| Formula | Space group | System | experimental value | Theory | Result |
|---|---|---|---|---|---|
| Y₂MnFe₃S₆ | C2/m, No. 12 | - | - | DFT-r2SCAN | mass density 4.56 g/cm3; formation energy with respect to competing phases 204 meV per atom; cohesive energy 4.77 eV per atom |
| Zn4N2ICl | P21 | - | - | DFT-PBE | mass density 4.81 g/cm3; formation energy with respect to competing phases 4 meV per atom; cohesive energy 2.57 eV per atom |
| LiLuPb | P63/mmc | - | - | DFT-r2SCAN | mass density 9.57 g/cm3; cohesive energy 3.47 eV per atom; total density of states (TDOS) at E_F 0.198 per eV per atom |
| RaBaSiS₄ | Pnma, No. 62 | - | - | r2SCAN+rVV10 | mass density 4.58 g/cm3; formation energy with respect to competing phases 24 meV per atom; cohesive energy 4.88 eV per atom |
| Li2BiO3 | C2 | - | - | DFT-r2SCAN | mass density 6.61 g/cm3; formation energy with respect to competing phases 49 meV per atom; cohesive energy 3.93 eV per atom |
| phosphorus | I4/mmm, No. 139 | - | P (white, I-43m): density 1.8 g/cm³ (298 K) | optB86b-vdW | mass density 3.40 g/cm3; formation energy with respect to competing phases 105 meV per atom; total density of states (TDOS) at E_F 0.36 per eV per atom |
| KPt₂Be | R-3m, No. 166 | - | - | r2SCAN+rVV10 | mass density 7.85 g/cm3; formation energy with respect to competing phases 302 meV per atom; cohesive energy 4.41 eV per atom; total density of states (TDOS) at E_F 0.61 per eV per atom |
| NaLiMoO₄ | P31c, No. 159 | - | - | DFT-r2SCAN | mass density 3.28 g/cm3; formation energy with respect to competing phases 26 meV per atom; cohesive energy 5.06 eV per atom |
| Cs₂AcTe₂ | R-3m, No. 166 | - | - | optB86b-vdW | mass density 4.54 g/cm3; formation energy with respect to competing phases 60 meV per atom; total density of states (TDOS) at E_F 0.54 per eV per atom |
| manganese dioxide | C2/m, No. 12 | - | MnO2 (phase not stated): density 5.03 g/cm³ (298 K) | r2SCAN+U | mass density 3.93 g/cm3; formation energy with respect to competing phases 19 meV per atom |
| Ca₂OI₂ | R-3m, No. 166 | - | - | r2SCAN+rVV10 | mass density 4.36 g/cm3; formation energy with respect to competing phases 288 meV per atom; cohesive energy 4.17 eV per atom |
| Li2AuSn2 | I41/amd | - | - | DFT-r2SCAN | mass density 7.18 g/cm3; cohesive energy 3.09 eV per atom; total density of states (TDOS) at E_F 0.268 per eV per atom |
| Ba₆V₂O₁₁ | Pm, No. 6 | - | - | DFT-r2SCAN | mass density 5.74 g/cm3; formation energy with respect to competing phases 150 meV per atom; cohesive energy 5.65 eV per atom |
| IrBiAs | P21/c | - | - | DFT-r2SCAN | mass density 12.44 g/cm3; formation energy with respect to competing phases -25 meV per atom; cohesive energy 4.42 eV per atom |
| Sr3MgV2O9 | P-3m1 | - | - | DFT-r2SCAN | mass density 5.09 g/cm3; formation energy with respect to competing phases 92 meV per atom; cohesive energy 5.81 eV per atom |
| ordered NiSe₀.₅S₀.₅ | P-6m2, No. 187 | - | - | DFT-r2SCAN | mass density 6.28 g/cm3; formation energy with respect to competing phases 16 meV per atom; cohesive energy 4.10 eV per atom |
| CuFeI4 | I-4 | - | - | r2SCAN+rVV10 | mass density 5.00 g/cm3; formation energy with respect to competing phases -22 meV per atom; cohesive energy 2.77 eV per atom |
| fluorite-type platinum dialuminide | - | (110)-plane biaxial strain: +0.8% | unstrained PtAl2 (Fm-3m): density 7.963 g/cm³ (X-ray) | DFT-PBEsol | mass density 8.011 g/cm3; average nearest-neighbor distance 2.554 Å; shortest bond length from Pt to its first coordination sphere 2.554 Å; maximum first-shell bond length around platinum 2.565 Å; ε_⊥ (normal to the (110) plane) -0.892 % |
| Mn₂AsSe | I4₁/amd, No. 141 | - | - | DFT-r2SCAN | mass density 5.76 g/cm3; formation energy with respect to competing phases 104 meV per atom; cohesive energy 3.55 eV per atom; total density of states (TDOS) at E_F 0.28 per eV per atom |
| Sr₄ZnTiOs₂O₁₂ | P-1, No. 2 | - | - | r2SCAN+U | mass density 7.02 g/cm3; formation energy with respect to competing phases -10 meV per atom |
| V₄Os₃Si | Im-3m, No. 229 | NM calculation | - | DFT-r2SCAN | mass density 12.50 g/cm3; cohesive energy 6.20 eV per atom; total density of states (TDOS) at E_F 1.53 per eV per atom |
| Sr₂NbN₃ | Cmc2₁, No. 36 | - | - | DFT-PBE | mass density 4.51 g/cm3; formation energy with respect to competing phases -186 meV per atom; cohesive energy 5.42 eV per atom |
| LiCuTa₂O₆ | R3, No. 146 | - | - | DFT-r2SCAN | mass density 8.14 g/cm3; formation energy with respect to competing phases 52 meV per atom; cohesive energy 6.43 eV per atom |
| BaRh₃Ga₂ | P6/mmm, No. 191 | - | - | DFT-r2SCAN | mass density 8.85 g/cm3; formation energy with respect to competing phases -46 meV per atom; cohesive energy 4.67 eV per atom; total density of states (TDOS) at E_F 0.39 per eV per atom |
| Cs₂FeF₇ | I4/mmm, No. 139 | - | - | r2SCAN+U | mass density 4.19 g/cm3; formation energy with respect to competing phases 51 meV per atom |
| TaWSi | P-62m, No. 189 | - | - | DFT-r2SCAN | mass density 14.25 g/cm3; cohesive energy 7.31 eV per atom; total density of states (TDOS) at E_F 0.284 per eV per atom |
| lead manganese tungstate | R3, No. 146 | - | - | r2SCAN+U | mass density 9.23 g/cm3; formation energy with respect to competing phases 2 meV per atom |
| Li4CdB4 | P-3m1 | - | - | DFT-r2SCAN | mass density 2.71 g/cm3; formation energy with respect to competing phases 57 meV per atom; cohesive energy 3.76 eV per atom; total density of states (TDOS) at E_F 0.15 per eV per atom |
| LuTiO₃ perovskite | - | - | - | r2SCAN+U+rVV10 | mass density 8.05 g/cm3; formation energy with respect to competing phases -27 meV per atom |
| YbRe₂ | P6₃/mmc, No. 194 | - | - | DFT-r2SCAN | mass density 16.75 g/cm3; formation energy with respect to competing phases -118 meV per atom; cohesive energy 5.82 eV per atom; total density of states (TDOS) at E_F 0.97 per eV per atom |
| Sr₃CoO₅ | P6₃mc, No. 186 | - | - | r2SCAN+U | mass density 4.45 g/cm3; formation energy with respect to competing phases 42 meV per atom |
| Sr2LuPaO6 | P21/c | - | - | DFT-r2SCAN | mass density 7.38 g/cm3; formation energy with respect to competing phases -31 meV per atom; cohesive energy 6.78 eV per atom |